First-principles data

1. Al$_{2}$TaTi (space group P4/mmm): r²SCAN θ$_{D}$^el 436.1 K
2. AlTlRb$_{2}$F$_{6}$ (space group F-43m): HSE06 with spin-orbit coupling minimum direct gap minus fundamental gap from HSE06 with spin-orbit coupling 0.00 eV, E$_{g}$(HSE06) − E$_{g}$(HSE06+SOC) 0.53 eV
3. Mg$_{3}$LiS$_{2}$Br$_{3}$ (space group P3m1): r2SCAN+rVV10 energy of exfoliation 20.7 meV Å⁻²
4. HgPbS$_{2}$ (space group R3m): PBEsol calculated widest DOS gap near the Fermi level E$_{F}$ 0.786 eV, calculated occupied-unoccupied gap 0.786 eV